DFT results

According to DFT-r2SCAN, Zr6GeTa2O18 in C2/c has a volume of the conventional unit cell of 1307 Å³, a number of atoms in the cell of 108 and a volume per atom of 12.10 Å³.

According to PET-OMAD-S (machine-learned potential), AuSe in C2/m (remark: doubtful: it relaxed to a cell whose proportions differ from the given one's by over 8%) has a volume of the conventional unit cell of 178.3 Å³ and a number of formula units Z of 4.

At the DFT-r2SCAN level, RbKAu2C4 in I4/mmm shows a volume of the conventional unit cell (16 atoms) of 399.4 Å³ and a volume per atom of 24.96 Å³.

According to DFT-r2SCAN, Mn4Co8Si2AsP in P4/mmm has a volume of the conventional unit cell of 177.4 Å³ and a number of formula units Z of 1.

According to DFT-r2SCAN, Ta2W2Ru in P-1 has a volume of the conventional unit cell of 80.88 Å³, a number of formula units Z of 1 and a volume per atom of 16.18 Å³.

At the DFT-r2SCAN level, MnCo2Ga3 in P4/mmm shows a volume of the conventional unit cell of 74.11 Å³ and a number of formula units Z of 1.

According to DFT-r2SCAN, CsKZnH4 in Cmcm has a volume of the conventional unit cell of 581.3 Å³ and a number of formula units Z of 4.

At the DFT-r2SCAN level, Co2Al2Si in P-3m1 shows a volume of the conventional unit cell of 63.15 Å³ and a number of atoms in the cell of 5.

According to MACE-MPA-0 (machine-learned potential), HfTiCo2B6 in C2/m has a volume of the conventional unit cell of 346.9 Å³ and a number of formula units Z of 4.

According to DFT-PBEsol, Sc2HfZn in P4/mmm has a volume of the conventional unit cell of 80.49 Å³ and a number of formula units Z of 1.

At the DFT-HSE06 level, AgAsSe2 in R-3m shows a volume of the conventional unit cell (hexagonal axes, 12 atoms) of 257.8 Å³.

At the DFT-r2SCAN level, Mg5Al2 in Ibam shows a volume of the conventional unit cell of 593.6 Å³ and a number of formula units Z of 4.

According to r2SCAN+U+rVV10, CrC3O6 in R-3 has a volume of the conventional unit cell (hexagonal axes) of 900.0 Å³, a number of formula units Z of 6 and a volume per atom of 15.00 Å³.

At the DFT-PBE level, IrPtGeSi in Pm shows a volume of the conventional unit cell (Z = 2) of 125.3 Å³ and a volume per atom of 15.66 Å³.

At the r2SCAN+D3(BJ) level, CaSbS2F in P4/nmm shows a volume of the conventional unit cell of 200.7 Å³, a number of formula units Z of 2 and a volume per atom of 20.07 Å³.

According to DFT-PBEsol, Ba3B6Ge2O16 in P-1 has a volume of the conventional unit cell of 321.0 Å³ and a number of formula units Z of 1.

At the DFT-r2SCAN level, Ca4N2ClI in R-3m shows a volume of the conventional unit cell (hexagonal axes) of 500.0 Å³ and a number of formula units Z of 3.

At the DFT-PBEsol level, LiBSiS4 in I-4 shows a volume of the conventional unit cell of 251.8 Å³ and a number of atoms in the cell of 14.

At the DFT-r2SCAN level, TaAgAl in Imma shows a volume of the conventional unit cell (Z = 4) of 195.1 Å³.

According to DFT-r2SCAN, Sr2PdCmO6 in P21/c has a volume of the conventional unit cell of 277.2 Å³ and a number of atoms in the cell of 20.

According to r2SCAN+D3(BJ), CdI2-type HfTe2 has a volume of the conventional unit cell of 92.10 Å³ and a number of formula units Z of 1.

According to DFT-r2SCAN, Cr3Pd in Pm-3n has a volume of the conventional unit cell of 98.47 Å³, a number of formula units Z of 2 and a volume per atom of 12.31 Å³.

According to DFT-r2SCAN, La2Cu3AuSn4 in P-4m2 has a volume of the conventional unit cell (10 atoms) of 221.8 Å³ and a volume per atom of 22.18 Å³.

At the DFT-r2SCAN level, Y2Rh3Si5 in C2/c shows a volume of the conventional unit cell (40 atoms) of 650.8 Å³.

According to DFT-PBEsol, W2Nb in Cmcm has a volume of the conventional unit cell (12 atoms) of 194.5 Å³.

According to HSEsol, Cs3MnF7 in P4/mbm has a volume of the conventional unit cell (Z = 2) of 424.2 Å³.

According to r2SCAN+rVV10, NaAuSe in Fddd has a volume of the conventional unit cell (48 atoms) of 1200 Å³.

According to DFT (LDA), zinc-blende CdTe in F-43m has a volume of the conventional unit cell (Z = 4) of 265.0 Å³.

According to vdW-DF2, AgCuAlIn3 in I212121 has a volume of the conventional unit cell of 611.1 Å³, a number of atoms in the cell of 24 and a volume per atom of 25.46 Å³.

According to HSEsol, Bi2I4O13 in P212121 has a volume of the conventional unit cell of 1161 Å³ and a number of formula units Z of 4.

According to DFT (LDA), ZrMo2O8 in P-3m1 has a volume of the conventional unit cell of 166.2 Å³ and a number of atoms in the cell of 11.

At the AM05 level, Cs2SnGeCl6 in Pm shows a volume of the conventional unit cell of 341.1 Å³ and a number of formula units Z of 1.